Within r²SCAN+D3(BJ), rhombohedral Au$_{2}$AgZn (R$\bar{3}$m) is found to have a min. optical phonon freq. at Γ (imag. as negative) of 43.89 1/cm. Within DFT (PBEsol), InGa4NAs4 (Cm) is found to have a min. optical phonon freq. at Γ (imag. as negative) of 46.73 1/cm. Within HSE06 hybrid DFT, monoclinic ordered Ga$_{0.5}$Sc$_{0.5}$YN$_{2}$ (Cm) is found to have a min. optical phonon freq. at Γ (imag. as negative) of 35.63 1/cm. cyclohexasulfur (sulphur) (P = 2 GPa) was studied in vdW-DF3-opt1, where its min. optical phonon freq. at Γ (imag. as negative) equals 129.2 1/cm. rhombohedral BaSrSbI (R3m) was studied in HISS, where its min. optical phonon freq. at Γ (imag. as negative) equals 48.67 1/cm. Within r2SCAN meta-GGA, Cu2CdCl4 (P-42m) (on the lattice of Cu2ZnCl4) is found to have a min. optical phonon freq. at Γ (imag. as negative) of 26.84 1/cm. NO2 (Im-3) (at 1 GPa) was studied in HSE06+D3, where its min. optical phonon freq. at Γ (imag. as negative) equals 65.67 1/cm. Within SG4, cubic V$_{2}$MoIr (Fm$\bar{3}$m) is found to have a min. optical phonon freq. at Γ (imag. as negative) of 152.0 1/cm. Within r2SCAN meta-GGA, B2 RuAl (Pm-3m) (+1.5% biaxial strain in the (110) plane) is found to have a min. optical phonon freq. at Γ (imag. as negative) of 293.6 1/cm. Within DFT (PBEsol), rhombohedral CoIr$_{3}$Sb$_{4}$Te$_{4}$ (R3) ((0001) in-plane biaxial strain of +2.4%) is found to have a min. optical phonon freq. at Γ (imag. as negative) of 86.88 1/cm. Within HSE06 hybrid DFT, tetragonal ordered In$_{0.4}$Ga$_{0.4}$Al$_{0.2}$As (I$\bar{4}$m2) (+1.6% equibiaxial strain in (001), other strain components zero) is found to have a min. optical phonon freq. at Γ (imag. as negative) of 51.44 1/cm. Cs2HgClBr3 (Immm) (+1% biaxial strain in the (100) plane, other dimensions held) was studied in DFT (PBEsol), where its min. optical phonon freq. at Γ (imag. as negative) equals 27.13 1/cm, its relative permittivity ε$_{r}$ (electronic contribution, averaged over directions) equals 3.739 and its long-wavelength refractive index n$_{∞}$ averaged over polarisation directions equals 1.934.